Bi2FeNb4 [I4/mcm, tetragonal] by r2SCAN meta-GGA -> logarithmic volume derivative of the magnetic moment 0.77, incompressibility K 108 GPa
TeSe3O [P1, triclinic], N_O, 1a site, fractional coordinates 0.33, 0.8, 0.02, growth limit where the defect forms most readily by r²SCAN+rVV10 with HSE06 band edges (remark: further charges may be stable) -> formation energy at the VBM for charge state +1 3.36 eV, formation energy at the VBM for charge state 0 2.84 eV, formation energy at the VBM for charge state -1 3.12 eV
CuNa5O2Te [P4/mmm, tetragonal] by HSE06 hybrid DFT -> calculated Eg^dir 2.88 eV, calculated band-gap energy (incl. SOC) 2.47 eV, calculated SOC-corrected minimum direct gap 2.63 eV
CoLaCaO4 [I4mm, tetragonal] by r²SCAN+U -> EFG tensor eigenvalue Vzz for Ca -1.80 ×10²¹ V/m², EFG asymmetry parameter η at the Ca site 0.00, absolute value of the nuclear quadrupole coupling constant of calcium 1.78 MHz, position of the highest-frequency peak in the calcium NQR spectrum 0.381 MHz, EFG tensor eigenvalue Vzz for La -10.9 ×10²¹ V/m², EFG asymmetry parameter η at the La site 0.00
YKP2O7 [Cmcm, orthorhombic] by r2SCAN meta-GGA (remark: elastically unstable) -> calculated density 3.10 g/cm3
PtIrCa2N [P4/mmm, tetragonal] by r2SCAN meta-GGA -> nearest-neighbour Ir–N distance 1.85 angstrom, nearest-neighbour Ca–N distance 2.50 angstrom, nearest-neighbour Ca–Pt distance 3.11 angstrom
PbO [F-43m, cubic] by ωB97X -> calculated energy band gap 4.88 eV; vs experimental value: PbO (phase not stated): band gap = 2.0 eV (indirect)
NASICON-type MnTi4P6O24 by r²SCAN+U -> magnetic moment per atom 0.14 μB/atom
P4/nmm LiOH(001) on F-43m BeS(110), fit 2 by r²SCAN+rVV10 with HSE06 band edges -> valence band offset Ev(LiOH) − Ev(BeS) 0.960 eV, conduction band offset Ec(LiOH) − Ec(BeS) 3.07 eV
NiRhSr [Imma, orthorhombic] by HSE06 hybrid DFT -> lowest ω_opt(Γ) (< 0 if imaginary) 96.20 cm-1
BiAuSr [P6_3/mmc, hexagonal] by r²SCAN+rVV10 -> perceptual lightness L* 79, a* 1, CIE 1976 b* coordinate 0.00, metric chroma C*ab 1
Na2CsSbSe4 [I-42m, tetragonal] by PET-OMat-S (machine-learned potential) -> elastic constant C44 4.76 GPa, ν (Hill average) 0.337, longitudinal acoustic velocity (polycrystalline average) 2.542 km/s, transverse elastic wave velocity in the polycrystal 1.261 km/s, Debye characteristic temperature from elastic data 128.5 K
TiPdNiAl [P-6m2], -2% biaxial strain in the (10-10) plane by r2SCAN meta-GGA -> ΔE vs. the undeformed cell 10.83 meV per atom, average in-plane stress (tensile positive) -5.957 GPa
orthorhombic BeSiN2, O_N, 4a site, fractional coordinates 0.08, 0.13, 0.38, growth limit where the defect forms most readily by r²SCAN with HSE06 band edges -> defect formation energy E^f for a mid-gap Fermi level 0.98 eV
AcPbNaCl6 [P4_2nm, tetragonal] by r²SCAN+rVV10 -> EFG tensor eigenvalue Vzz for Ac 15.0 ×10²¹ V/m², EFG asymmetry parameter η at the Ac site 0.71
CrF3 [C2/m, monoclinic] by HSE06 hybrid DFT -> calculated energy band gap 5.30 eV
CsCr2OsO6 [P6322] by r²SCAN with spin-orbit coupling, self-consistent -> K (self-consistent r2SCAN+SOC) 13.73 MJ/m³, self-consistent r2SCAN magnetic anisotropy energy per magnetic atom 4.713 meV
HfTa3C4 [Cmmm] by r2SCAN meta-GGA -> ΔHf -0.86 eV/atom
Al3Ga5As8 [R3m, rhombohedral], uniaxially strained by -0.5% along [11-20] by GGA-PBEsol -> mean atomic volume 22.7 A^3/atom
Hf2Pd on diamond (100) by r²SCAN with HSE06 band edges (remark: this method failed its lab check) -> n-SBH 3.87 eV, p-SBH 1.43 eV
SrMg2Ti2O7 [Imm2], neutral O vacancy (next to 2 Ti), 24-atom cell, from the pure elements by SevenNet-0 (machine-learned potential) -> formation energy 5.93 eV
C10H12F6FeN4O6S2 [P-1, triclinic] by r²SCAN+rVV10 shifted to the HSE06 gap -> static refractive index n(0) 1.52, optical dielectric constant 2.32, real refractive index (589 nm) 1.53, Δn (long-wavelength limit) 0.094, Δn at 589 nm 0.100, Abbe's number 65
AlNiLa [C2/m, monoclinic] by r2SCAN meta-GGA -> elastic constant C46 6.1 GPa
Pd2YCa [Fm-3m, cubic] by r2SCAN meta-GGA -> unscreened plasma energy of the conduction electrons 5.79 eV, lowest plasmon energy 10.18 eV, −ε1/ε2 at 633 nm 1.2, solar energy absorption of an opaque layer 36 %, T_lum (film thickness 10 nm) 50 %, mean ε2 over 800–2500 nm (interband only, no Drude term) 18